Calculated properties

crystal, symmetry, theory, result
Y2ScMg6, P6/mmm, DFT (r2SCAN), unit cell volume 227.7 Å³; number of formula units Z 1
Ag2HgGeSe2Te2, Fmm2, DFT-PBEsol, unit cell volume 912.1 Å³; number of atoms in the cell 32; volume per atom 28.50 Å³
Pt3SSe2Te3, P3m1, rev-vdW-DF2, unit cell volume 209.3 Å³; number of atoms in the cell 9
Ag9Au, P4/mmm, r²SCAN+SOC, unit cell volume (10 atoms) 172.5 Å³; volume per atom 17.25 Å³
ZrNb3C3, R3m, DFT (r2SCAN), unit cell volume (hexagonal axes) 273.3 Å³; number of formula units Z 3
LiCaN, Pca21, DFT (r2SCAN), unit cell volume 679.7 Å³; number of atoms in the cell 48
La3CuO6, P2/m, DFT-PBEsol, unit cell volume (Z = 1) 144.8 Å³
W (tungsten), Fd-3m, DFT (LDA), unit cell volume (24 atoms) 385.5 Å³; volume per atom 16.06 Å³
K2TlCeSe4, P2/m, r²SCAN+rVV10, unit cell volume (8 atoms) 239.0 Å³
YMgPt2, P4/mmm, DFT (r2SCAN), unit cell volume 74.60 Å³; number of atoms in the cell 4
Hf6SeS5, P-62m, hybrid DFT (HSE06), unit cell volume 206.6 Å³; number of atoms in the cell 12
Be2Zn3S4Te, R3m, PET-OMAD-S (machine-learned potential), unit cell volume (hexagonal axes) 563.1 Å³; number of formula units Z 3; volume per atom 18.77 Å³
HfCrIr6, P4/mmm, DFT-PBEsol, unit cell volume (Z = 1) 114.4 Å³
KIrO2, P63/mmc, DFT (r2SCAN), unit cell volume 103.0 Å³; number of formula units Z 2
D022 VNi3, -, DFT (r2SCAN), unit cell volume 87.02 Å³; number of formula units Z 2; volume per atom 10.88 Å³
FrNa2Bi, Pmmn, DFT (r2SCAN), unit cell volume 338.4 Å³; number of atoms in the cell 8
Fe5AlSi4, P4/mmm, DFT (r2SCAN), unit cell volume (Z = 1) 103.6 Å³
Mg6Tl2N, Fm-3m, PET-OMat-S (machine-learned potential), unit cell volume (Z = 4) 712.1 Å³
Ba2Sr3Pd, Cmcm, DFT-PBEsol, unit cell volume (Z = 4) 1070 Å³
Sc4HfAg, P4/mmm, WC, unit cell volume 131.1 Å³; number of formula units Z 1; volume per atom 21.85 Å³
Pt2Ga2Sn, P-3m1, HSE12, unit cell volume 90.06 Å³; number of atoms in the cell 5; volume per atom 18.01 Å³
FeTi, R-3m, DFT (r2SCAN), "unit cell volume (hexagonal axes, 6 atoms) 76.17 Å³; volume per atom 12.69 Å³"
Pb2SbCl, P63/mmc, r²SCAN+rVV10, unit cell volume (Z = 2) 251.6 Å³
GaAl2As3, P3m1, DFT-PBEsol, unit cell volume 137.2 Å³; number of atoms in the cell 6